DFT results

Within r²SCAN, Hf4SnC2S (space group No. 187) is found to have an abs(C_Q) for S of 5.59 MHz and a max. NQR freq. (S) of 2.79 MHz.
Within r2SCAN+rVV10, P-3m1 Ni2In3(10-10) on F-43m AlAs(110) (remark: this method failed a lab check: work of separation) is found to have an interface separation energy of 1.40 J m-2.
Mg2NbPt9 (space group No. 123) was studied in r²SCAN, where its average QTAIM atomic volume of Mg equals 5.0 Å³, its average QTAIM atomic volume of Nb equals 11.3 Å³ and its average QTAIM atomic volume of Pt equals 18.0 Å³.
Ca3Ge5 (space group No. 189) was studied in r²SCAN (remark: metallic, and in good metals electrons carry most of the heat), where its ratio of bulk modulus to shear modulus equals 1.34, its longitudinal sound velocity equals 4.64 km/s, its transverse sound velocity equals 2.84 km/s, its average sound speed v_avg equals 3.13 km/s, its T_Debye equals 326 K and its amorphous limit of the lattice thermal conductivity equals 0.70 W m-1 K-1.
LaYIn2Se4 (space group No. 10) was studied in r2SCAN+rVV10 and r2SCAN, where its conduction-band Fröhlich electron–phonon coupling constant equals 2.17, its polaron binding energy E_pol (electron) equals 40 meV, its polaron-renormalized electron effective mass equals 1.1 m0, its α_h equals 1.29, its hole-polaron binding energy E_b equals 24 meV and its polaron-renormalized hole effective mass equals 0.33 m0.
Within GW (G₀W₀@HSE06), Cs2SnHgBr6 (space group No. 148) (+2.4% biaxial strain in the (0001) plane) is found to have a computed lowest direct band-gap energy E_dir of 2.359 eV.
Within DFT-LDA, orthorhombic InS (space group Pnnm) is found to have a transverse elastic wave velocity in the polycrystal of 2.002 km/s and a Debye temperature from elastic constants of 236.3 K.
The copper interstitial (Cu_i) in non-crystalline NbO (atomic ratio Nb:O = 28.6:71.4) (mean over sites) was studied in HSE (remark: this method failed its lab check; a learned potential made the glass), where its effective Hubbard U in charge state +2 equals 1.78 eV.
Chevrel-phase Mo3Se4 (at 600 K) was studied in r²SCAN, where its 50% thermal conductivity accumulation frequency equals 30 cm-1 and its 90% thermal conductivity accumulation frequency equals 61 cm-1.
Within PBEsol+D3, the (010) surface of In3GaPAs3 (space group Cm) (10.5 Å film) is found to have a CBM depth below vacuum of 4.05 eV.
Within GGA-PBEsol, BiTe (0001) (space group No. 164) is found to have a surface energy per unit area of 0.09 J m-2.
Within r²SCAN, the 189Os Mössbauer spectrum of RbMnOsO6 (space group P312) is found to have an Os Mössbauer isomer shift with respect to the ¹⁸⁹Ir source of -1.78 mm/s.
Within r²SCAN, Ta3Ru4Ga (space group No. 123) is found to have a Re(ε) at 633 nm of 16 and an imaginary part of the dielectric function at 633 nm of 24.
Sc2AgAl3 (space group No. 69) was studied in r²SCAN, where its V/N equals 18.6 Å3/atom.
Within HSE, Sr2Ge (space group No. 225) is found to have a computed direct band gap of 0.76 eV and a computed band gap with SOC of 0.75 eV.
As4O7 (space group No. 2) was studied in HSE06+D3(BJ), where its computed lowest direct band-gap energy E_dir equals 3.966 eV.